First-principles data

| Compound | Space group | Theory | Result | expt. |
|---|---|---|---|---|
| Ti3Sn7O20 | Cmmm, orthorhombic | r²SCAN shifted to the HSE06 gap | long-wavelength index of refraction 2.06; electronic contribution to the dielectric constant 4.25; refractive index at 589 nm 2.11; Δn (long-wavelength limit) 0.122; birefringence at 589 nm 0.128; Abbe number 28 | - |
| TlBi3O4Br2 | Amm2, orthorhombic | r²SCAN shifted to the HSE06 gap | long-wavelength index of refraction 2.34; electronic contribution to the dielectric constant 5.47; refractive index at 589 nm 2.46; Δn (long-wavelength limit) 0.132; birefringence at 589 nm 0.150; photon energy at which the direct absorption coefficient reaches 1 μm⁻¹ 2.98 eV | - |
| Ca2BiTaO6 | Cmc21 | r²SCAN shifted to the HSE06 gap | long-wavelength index of refraction 1.96; electronic contribution to the dielectric constant 3.86; refractive index at 589 nm 2.01; Δn (long-wavelength limit) 0.086; birefringence at 589 nm 0.095; Abbe number 31 | - |
| LaAu3(CN)6·3H2O | P6_3/mcm, hexagonal | r²SCAN shifted to the HSE06 gap+SOC | long-wavelength index of refraction 2.06; electronic contribution to the dielectric constant 4.26; refractive index at 589 nm 2.46; Δn (long-wavelength limit) 0.012; birefringence at 589 nm 0.466; photon energy at which the direct absorption coefficient reaches 1 μm⁻¹ 2.03 eV | - |
| K2Pb2S3 | I2_13, cubic | r²SCAN shifted to the HSE06 gap+SOC | long-wavelength index of refraction 2.60; electronic contribution to the dielectric constant 6.77; refractive index at 589 nm 3.12; photon energy at which the direct absorption coefficient reaches 1 μm⁻¹ 1.63 eV; calculated onset–gap separation (E_onset − E_gap) 0.10 eV; photon energy at which the direct absorption coefficient reaches 10 μm⁻¹ 2.13 eV | - |
| RaLaCuS3 | Cmcm, orthorhombic | r²SCAN+rVV10 shifted to the HSE06 gap | long-wavelength index of refraction 2.38; electronic contribution to the dielectric constant 5.67; refractive index at 589 nm 2.52; Δn (long-wavelength limit) 0.091; birefringence at 589 nm 0.106; photon energy at which the direct absorption coefficient reaches 1 μm⁻¹ 2.88 eV | - |
| KCu3S2 | C2/m, monoclinic | r²SCAN shifted to the HSE06 gap | long-wavelength index of refraction 2.62; electronic contribution to the dielectric constant 6.87; refractive index at 589 nm 2.99; Δn (long-wavelength limit) 0.193; birefringence at 589 nm 0.365; photon energy at which the direct absorption coefficient reaches 1 μm⁻¹ 1.70 eV | - |
| Sr3LaMnCrO8 | Amm2, orthorhombic | r²SCAN+U shifted to the HSE06 gap | long-wavelength index of refraction 2.09; electronic contribution to the dielectric constant 4.39; refractive index at 589 nm 2.16; Δn (long-wavelength limit) 0.031; birefringence at 589 nm 0.028; Abbe number 23 | - |
| HfP2S6 | P42/m | r²SCAN shifted to the HSE06 gap | long-wavelength index of refraction 2.41; electronic contribution to the dielectric constant 5.79; refractive index at 589 nm 2.56; Δn (long-wavelength limit) 0.213; birefringence at 589 nm 0.245; Abbe number 11 | - |
| ThFeH6 | R-3m | r²SCAN shifted to the HSE06 gap | long-wavelength index of refraction 2.62; electronic contribution to the dielectric constant 6.87; refractive index at 589 nm 2.75; Δn (long-wavelength limit) 0.045; birefringence at 589 nm 0.060; Abbe number 16 | - |
| PdAlPaO6 | P312, trigonal | r²SCAN shifted to the HSE06 gap | long-wavelength index of refraction 2.35; electronic contribution to the dielectric constant 5.51; refractive index at 589 nm 2.46; Δn (long-wavelength limit) 0.055; birefringence at 589 nm 0.068; Abbe number 15 | - |
| RbCoInF6 | C2/c, monoclinic | r²SCAN+U shifted to the HSE06 gap | long-wavelength index of refraction 1.44; electronic contribution to the dielectric constant 2.08; refractive index at 589 nm 1.45; Δn (long-wavelength limit) 0.019; birefringence at 589 nm 0.020; Abbe number 61 | - |
| CaY2S4 | Fd-3m | r²SCAN+rVV10 shifted to the HSE06 gap | long-wavelength index of refraction 2.17; electronic contribution to the dielectric constant 4.73; refractive index at 589 nm 2.27; Abbe number 17; photon energy at which the direct absorption coefficient reaches 1 μm⁻¹ 3.79 eV; calculated onset–gap separation (E_onset − E_gap) 0.28 eV | - |
| Sr2PbCl6 | P4_2/mnm, tetragonal | r²SCAN shifted to the HSE06 gap+SOC | long-wavelength index of refraction 1.75; electronic contribution to the dielectric constant 3.05; refractive index at 589 nm 1.79; Δn (long-wavelength limit) 0.044; birefringence at 589 nm 0.047; Abbe number 26 | - |
| C22H32Cl2Cu2N6O10 | P-1, triclinic | r²SCAN+rVV10 shifted to the HSE06 gap | long-wavelength index of refraction 1.76; electronic contribution to the dielectric constant 3.08; refractive index at 589 nm 1.80; Δn (long-wavelength limit) 0.288; birefringence at 589 nm 0.329; Abbe number 22 | - |
| Ba3(PO4)2 | P2_1/c, monoclinic | r²SCAN shifted to the HSE06 gap | long-wavelength index of refraction 1.58; electronic contribution to the dielectric constant 2.50; refractive index at 589 nm 1.59; Δn (long-wavelength limit) 0.028; birefringence at 589 nm 0.029; Abbe number 61 | Ba3(PO4)2 (R-3m): refractive index 1.645 (at 589 nm, greatest principal value) |
| Cs2MgBe2S4 | C2/m, monoclinic | r²SCAN shifted to the HSE06 gap | long-wavelength index of refraction 2.08; electronic contribution to the dielectric constant 4.33; refractive index at 589 nm 2.14; Δn (long-wavelength limit) 0.022; birefringence at 589 nm 0.022; Abbe number 25 | - |
| AgMnCl4 | C2/c, monoclinic | r²SCAN+U+rVV10 shifted to the HSE06 gap | long-wavelength index of refraction 2.32; electronic contribution to the dielectric constant 5.37; refractive index at 589 nm 1.21; Δn (long-wavelength limit) 0.338; birefringence at 589 nm 0.626; photon energy at which the direct absorption coefficient reaches 1 μm⁻¹ 1.44 eV | - |
| Ag2Cr2SbS6 | C2/m, monoclinic | r²SCAN shifted to the HSE06 gap | long-wavelength index of refraction 2.89; electronic contribution to the dielectric constant 8.38; refractive index at 589 nm 3.80; Δn (long-wavelength limit) 0.228; birefringence at 589 nm 1.417; photon energy at which the direct absorption coefficient reaches 1 μm⁻¹ 1.05 eV | - |
| Tl2MgGeSe4 | I-42m, tetragonal | r²SCAN+rVV10 shifted to the HSE06 gap | long-wavelength index of refraction 2.85; electronic contribution to the dielectric constant 8.13; refractive index at 589 nm 3.33; Δn (long-wavelength limit) 0.050; birefringence at 589 nm 0.118; photon energy at which the direct absorption coefficient reaches 1 μm⁻¹ 2.08 eV | - |
| Na2Cu2US4 | C2/m, monoclinic | r²SCAN shifted to the HSE06 gap | long-wavelength index of refraction 2.43; electronic contribution to the dielectric constant 5.91; refractive index at 589 nm 2.70; Δn (long-wavelength limit) 0.313; birefringence at 589 nm 0.663; photon energy at which the direct absorption coefficient reaches 1 μm⁻¹ 2.41 eV | - |
| GdBr2Cl | C2/m, monoclinic | r²SCAN+rVV10 shifted to the HSE06 gap | long-wavelength index of refraction 1.78; electronic contribution to the dielectric constant 3.17; refractive index at 589 nm 1.81; Δn (long-wavelength limit) 0.049; birefringence at 589 nm 0.054; Abbe number 36 | - |
| C13H24N2O | P2/c, monoclinic | r²SCAN+rVV10 shifted to the HSE06 gap | long-wavelength index of refraction 1.62; electronic contribution to the dielectric constant 2.62; refractive index at 589 nm 1.63; Δn (long-wavelength limit) 0.074; birefringence at 589 nm 0.079; Abbe number 62 | - |
| Tl2CeO2F2 | I4/mmm | r²SCAN shifted to the HSE06 gap | long-wavelength index of refraction 2.03; electronic contribution to the dielectric constant 4.13; refractive index at 589 nm 2.10; Δn (long-wavelength limit) 0.141; birefringence at 589 nm 0.164; Abbe number 21 | - |